DFT results

PET-OMAD-S (machine-learned potential) predicts that Ni2WCu (P4/mmm) (remark: doubtful: differences from other cells or methods may come from unequal k-meshes, smearings or other settings) has an orientation-averaged linear thermal expansion coefficient αL(300 K) of 13.43 ppm/°C, a Grüneisen γ(300 K) of 2.604, a Cp at 300 K of 96.48 J/(mol K) and an entropy at 298.15 K of 125.04 J/(mol K).

r²SCAN gives GeSiO4 (C2221) an orientation-averaged linear thermal expansion coefficient αL(300 K) of 13.70 ppm/°C, a Grüneisen γ(300 K) of 0.419, a Cp at 300 K of 96.96 J/(mol K) and an entropy at 298.15 K of 101.22 J/(mol K).

r²SCAN gives Pt2SO (Fmmm) an orientation-averaged linear thermal expansion coefficient αL(300 K) of 4.700 ppm/°C, a Grüneisen γ(300 K) of 0.955, a Cp at 300 K of 83.64 J/(mol K) and an entropy at 298.15 K of 103.92 J/(mol K).

GGA-PBEsol gives AlLa (Pm-3m) an orientation-averaged linear thermal expansion coefficient αL(300 K) of 10.18 ppm/°C, a Grüneisen γ(300 K) of 1.107, a Cp at 300 K of 48.64 J/(mol K) and an entropy at 298.15 K of 77.66 J/(mol K).

r²SCAN predicts that Ag2HgSiTe4 (I-42m) has an orientation-averaged linear thermal expansion coefficient αL(300 K) of 8.087 ppm/°C, a Grüneisen γ(300 K) of 0.853, a Cp at 300 K of 192.96 J/(mol K) and an entropy at 298.15 K of 375.76 J/(mol K).

As measured, CoAl (Pm-3m) has a standard entropy of 54.4 J/(mol K) (cubic, 298 K). PET-OMAD-S (machine-learned potential) predicts that B2 CoAl (Pm-3m) has an orientation-averaged linear thermal expansion coefficient αL(300 K) of 9.573 ppm/°C, a Grüneisen γ(300 K) of 1.633, a Cp at 300 K of 43.46 J/(mol K) and an entropy at 298.15 K of 41.64 J/(mol K).

PET-OMAD-S (machine-learned potential) gives Ag2AlBSe4 (I-4) an orientation-averaged linear thermal expansion coefficient αL(300 K) of 10.55 ppm/°C, a Grüneisen γ(300 K) of 1.250, a Cp at 300 K of 181.12 J/(mol K) and an entropy at 298.15 K of 279.92 J/(mol K).

PET-OMAD-S (machine-learned potential) gives RhAl (R-3m) an orientation-averaged linear thermal expansion coefficient αL(300 K) of 9.523 ppm/°C, a Grüneisen γ(300 K) of 1.920, a Cp at 300 K of 45.40 J/(mol K) and an entropy at 298.15 K of 51.30 J/(mol K).

PET-OMAD-S (machine-learned potential) predicts that fluorite-type PtAl2 (Fm-3m) has an orientation-averaged linear thermal expansion coefficient αL(300 K) of 8.027 ppm/°C, a Grüneisen γ(300 K) of 1.455, a Cp at 300 K of 68.64 J/(mol K) and an entropy at 298.15 K of 86.52 J/(mol K).

r²SCAN gives chalcopyrite MgSiP2 (I-42d) an orientation-averaged linear thermal expansion coefficient αL(300 K) of 3.168 ppm/°C, a Grüneisen γ(300 K) of 0.455, a Cp at 300 K of 82.80 J/(mol K) and an entropy at 298.15 K of 86.80 J/(mol K).

GGA-PBEsol gives Li9Bi2Sb (Immm) an orientation-averaged linear thermal expansion coefficient αL(300 K) of 33.34 ppm/°C, a Grüneisen γ(300 K) of 1.527, a Cp at 300 K of 277.9 J/(mol K) and an entropy at 298.15 K of 350.4 J/(mol K).

r²SCAN gives ScCuOTe (P4/nmm) an orientation-averaged linear thermal expansion coefficient αL(300 K) of 16.41 ppm/°C, an α⊥c(300 K) of 18.09 ppm/°C, a linear thermal expansivity along c at 300 K of 13.03 ppm/°C, a Grüneisen γ(300 K) of 2.015, a Cp at 300 K of 91.68 J/(mol K) and an entropy at 298.15 K of 127.60 J/(mol K).